DFT results

| Crystal | Space group | Case | Functional | Remark | Result |
|---|---|---|---|---|---|
| Bi2Ge2Te5 | R3m | conduction-band electrons | HSE06 with spin–orbit coupling | - | Seebeck coefficient at 600 K (doping 1e+19 per cm³) 0 μV/K; Seebeck coefficient at 600 K (doping 1e+20 per cm³) -67 μV/K; Seebeck coefficient at 600 K (doping 1e+21 per cm³) -79 μV/K |
| BaAsS2 | P21/c | conduction-band electrons | HSE06 with spin–orbit coupling | - | Seebeck coefficient at 600 K (doping 1e+18 per cm³) -613 μV/K; Seebeck coefficient at 600 K (doping 1e+19 per cm³) -415 μV/K; Seebeck coefficient at 600 K (doping 1e+20 per cm³) -222 μV/K; Seebeck coefficient at 600 K (doping 1e+21 per cm³) -65 μV/K |
| TiBi3Ag3S8 | R-3m | conduction-band electrons | HSE06 with spin–orbit coupling | - | Seebeck coefficient at 600 K (doping 1e+18 per cm³) -664 μV/K; Seebeck coefficient at 600 K (doping 1e+19 per cm³) -470 μV/K; Seebeck coefficient at 600 K (doping 1e+20 per cm³) -289 μV/K; Seebeck coefficient at 600 K (doping 1e+21 per cm³) -149 μV/K |
| ScInF4 | C2/c | holes | r²SCAN with spin–orbit coupling | - | Seebeck coefficient at 600 K (doping 1e+18 per cm³) 644 μV/K; Seebeck coefficient at 600 K (doping 1e+19 per cm³) 447 μV/K; Seebeck coefficient at 600 K (doping 1e+20 per cm³) 254 μV/K; Seebeck coefficient at 600 K (doping 1e+21 per cm³) 88 μV/K |
| InLaTeO6 | P-31c | conduction-band electrons | r²SCAN with spin–orbit coupling | - | Seebeck coefficient at 600 K (doping 1e+18 per cm³) -496 μV/K; Seebeck coefficient at 600 K (doping 1e+19 per cm³) -301 μV/K; Seebeck coefficient at 600 K (doping 1e+20 per cm³) -129 μV/K |
| RhGaMgO4 | Imma | p-type conduction | r²SCAN with spin–orbit coupling | The undoped crystal's own electrons and holes change the coefficient by 10 μV/K or more up to 10¹⁸ per cm³ at 900 K, and the second set's often at heavier doping and lower temperature too. Those values hang on the gap, and on giving electrons and holes the same relaxation time. r2SCAN usually makes a gap too narrow. HSE06 gives these bands a gap of 2.60 eV | Seebeck coefficient at 600 K (doping 1e+18 per cm³) 672 μV/K; Seebeck coefficient at 600 K (doping 1e+19 per cm³) 474 μV/K; Seebeck coefficient at 600 K (doping 1e+20 per cm³) 279 μV/K; Seebeck coefficient at 600 K (doping 1e+21 per cm³) 112 μV/K |
| PtCs2H4 | P42/mnm | p-type conduction | r²SCAN with spin–orbit coupling | The holes are so heavy that they may hop rather than move in bands, which the calculation assumes | Seebeck coefficient at 600 K (doping 1e+18 per cm³) 812 μV/K; Seebeck coefficient at 600 K (doping 1e+19 per cm³) 613 μV/K; Seebeck coefficient at 600 K (doping 1e+20 per cm³) 414 μV/K; Seebeck coefficient at 600 K (doping 1e+21 per cm³) 212 μV/K |
| AgAuTe4 | P2/c | holes | r²SCAN with spin–orbit coupling | The undoped crystal's own electrons and holes change the coefficient by 10 μV/K or more up to 10²⁰ per cm³ at 300 K, up to 10²⁰ at 600 K and up to 10²⁰ at 900 K, and the second set's often at heavier doping and lower temperature too. Those values, of which some even have their sign reversed, hang on the overlap, and on giving electrons and holes the same relaxation time. r2SCAN can close a real gap. HSE06 gives these bands a gap of 0.05 eV | Seebeck coefficient at 600 K (doping 1e+18 per cm³) -5 μV/K; Seebeck coefficient at 600 K (doping 1e+19 per cm³) 4 μV/K; Seebeck coefficient at 600 K (doping 1e+20 per cm³) 77 μV/K; Seebeck coefficient at 600 K (doping 1e+21 per cm³) 75 μV/K |
| Li2CdSn | F-43m | holes | r²SCAN with spin–orbit coupling | The undoped crystal's own electrons and holes change the coefficient by 10 μV/K or more up to 10²⁰ per cm³ at 300 K, up to 10²⁰ at 600 K and up to 10²⁰ at 900 K, and the second set's often at heavier doping and lower temperature too. Those values hang on the overlap, and on giving electrons and holes the same relaxation time. r2SCAN can close a real gap. HSE06 gives these bands no gap | Seebeck coefficient at 600 K (doping 1e+18 per cm³) 34 μV/K; Seebeck coefficient at 600 K (doping 1e+19 per cm³) 37 μV/K; Seebeck coefficient at 600 K (doping 1e+20 per cm³) 64 μV/K; Seebeck coefficient at 600 K (doping 1e+21 per cm³) 37 μV/K |
| SnMgAg2Se4 | I-4 | conduction-band electrons | r²SCAN with spin–orbit coupling | The undoped crystal's own electrons and holes change the coefficient by 10 μV/K or more up to 10¹⁸ per cm³ at 900 K, and the second set's often at heavier doping and lower temperature too. Those values hang on the gap, and on giving electrons and holes the same relaxation time. r2SCAN usually makes a gap too narrow. HSE06 gives these bands a gap of 1.27 eV | Seebeck coefficient at 600 K (doping 1e+18 per cm³) -326 μV/K; Seebeck coefficient at 600 K (doping 1e+19 per cm³) -151 μV/K; Seebeck coefficient at 600 K (doping 1e+20 per cm³) -54 μV/K |
| Sn2Zn2SbAs3 | C2 | conduction-band electrons | HSE06 with spin–orbit coupling | - | Seebeck coefficient at 600 K (doping 1e+18 per cm³) -214 μV/K; Seebeck coefficient at 600 K (doping 1e+19 per cm³) -114 μV/K; Seebeck coefficient at 600 K (doping 1e+20 per cm³) -98 μV/K |
| PtS2 | R-3m | p-type conduction | r²SCAN with spin–orbit coupling | The undoped crystal's own electrons and holes change the coefficient by 10 μV/K or more up to 10¹⁹ per cm³ at 900 K, and the second set's often at heavier doping and lower temperature too. Those values, of which some even have their sign reversed, hang on the gap, and on giving electrons and holes the same relaxation time. r2SCAN usually makes a gap too narrow. HSE06 gives these bands a gap of 1.55 eV | Seebeck coefficient at 600 K (doping 1e+18 per cm³) 732 μV/K; Seebeck coefficient at 600 K (doping 1e+19 per cm³) 537 μV/K; Seebeck coefficient at 600 K (doping 1e+20 per cm³) 338 μV/K; Seebeck coefficient at 600 K (doping 1e+21 per cm³) 136 μV/K |
| SrAlO4B | Pccn | p-type conduction | r²SCAN with spin–orbit coupling | The holes are so heavy that they may hop rather than move in bands, which the calculation assumes | Seebeck coefficient at 600 K (doping 1e+18 per cm³) 800 μV/K; Seebeck coefficient at 600 K (doping 1e+19 per cm³) 602 μV/K; Seebeck coefficient at 600 K (doping 1e+20 per cm³) 403 μV/K; Seebeck coefficient at 600 K (doping 1e+21 per cm³) 202 μV/K |
| hexagonal InGaO3 | P63/mmc | electrons | r²SCAN with spin–orbit coupling | - | Seebeck coefficient at 600 K (doping 1e+18 per cm³) -393 μV/K; Seebeck coefficient at 600 K (doping 1e+19 per cm³) -203 μV/K; Seebeck coefficient at 600 K (doping 1e+20 per cm³) -68 μV/K |
| ZrTl2S3 | P21/m | p-type conduction | HSE06 with spin–orbit coupling | - | Seebeck coefficient at 600 K (doping 1e+18 per cm³) 500 μV/K; Seebeck coefficient at 600 K (doping 1e+19 per cm³) 304 μV/K; Seebeck coefficient at 600 K (doping 1e+20 per cm³) 128 μV/K; Seebeck coefficient at 600 K (doping 1e+21 per cm³) 42 μV/K |
| CuBO2 | I-42d | p-type conduction | r²SCAN with spin–orbit coupling | The undoped crystal's own electrons and holes change the coefficient by 10 μV/K or more up to 10¹⁹ per cm³ at 900 K, and the second set's often at heavier doping and lower temperature too. Those values, of which some even have their sign reversed, hang on the gap, and on giving electrons and holes the same relaxation time. r2SCAN usually makes a gap too narrow. HSE06 gives these bands a gap of 2.85 eV; The holes are so heavy that they may hop rather than move in bands, which the calculation assumes | Seebeck coefficient at 600 K (doping 1e+18 per cm³) 893 μV/K; Seebeck coefficient at 600 K (doping 1e+19 per cm³) 701 μV/K; Seebeck coefficient at 600 K (doping 1e+20 per cm³) 503 μV/K; Seebeck coefficient at 600 K (doping 1e+21 per cm³) 305 μV/K |